{"compound": "monoclinic Zr2Ti2N3 (zirconium titanium nitride)", "space_group": "C2/m, #12", "system": "(0 0 1) surface, top layer Ti, then N", "method": "r2SCAN meta-GGA", "displacement of surface titanium atoms away from the middle of the slab [Å]": -0.10}
{"compound": "trigonal GaInBP3", "space_group": "P3m1, #156", "system": "ε_biax = +1% in the (0001) plane", "method": "DFT (PBEsol)", "volume per atom [Å³/atom]": 19}
{"compound": "tetragonal Sc2La2Sb2P", "space_group": "I4/mmm, #139", "method": "r²SCAN+rVV10", "average volume of lanthanum atoms by Bader partitioning [Å3]": 27.1, "average volume of scandium atoms by Bader partitioning [Å3]": 12.0, "average volume of antimony atoms by Bader partitioning [Å3]": 44.9, "average volume of phosphorus atoms by Bader partitioning [Å3]": 25.0}
{"compound": "tetragonal intermetallic Mg5In2Ga", "space_group": "I4/mmm, #139", "system": "(1 0 0) surface, 4.5 Å thick layer", "method": "optB88-vdW", "work function [eV]": 3.4}